First-principles data

Within r2SCAN, Al2 Mn1 Si1 in #136 is found to have a mass per unit volume of 3.76 g cm⁻³, an energy above the lowest-energy combination of other phases of 86 meV per atom and an atomisation energy per atom of 3.93 eV/atom.

Within r2SCAN, Ca1 O4 W1 in #13 is found to have a mass per unit volume of 6.27 g cm⁻³, an energy above the lowest-energy combination of other phases of 33 meV per atom and an atomisation energy per atom of 6.41 eV/atom. When Ca1 O4 W1 (I41/a) is measured, the density is 6060 kg/m³.

Within r2SCAN, Ag1 Au1 Ga2 S4 in #82 is found to have a mass per unit volume of 5.57 g cm⁻³.

Co1 Ge2 Ni2 Pt1 in #99 was studied in r2SCAN (remark: doubtful: a missing or small moment may come from starting with too little spin, or none), where its mass per unit volume equals 11.17 g cm⁻³, its average nearest-neighbor distance equals 2.348 Å, its cell parameter a equals 3.548 Å, its lattice parameter c equals 6.102 Å and its mean Co-site bond distance (CN = 13) equals 2.775 Å.